r2SCAN+rVV10 and r2SCAN run on ordered Ga₀.₇₅Al₀.₂₅Sb (space group P-43m) finished: hole Fröhlich parameter αh = 0.069, Eb (hole polaron) = 2.1 meV, hole polaron effective mass = 0.32 m₀, average LO phonon energy = 30 meV
r2SCAN run on tellurium dioxide (TeO₂) (space group Ima2) finished: hole Fröhlich parameter αh = 3.83, Eb (hole polaron) = 250 meV, average LO phonon energy = 62 meV
r2SCAN run on BiInO₈Ta₂ (space group P-1) finished: hole Fröhlich parameter αh = 5.65, average LO phonon energy = 68 meV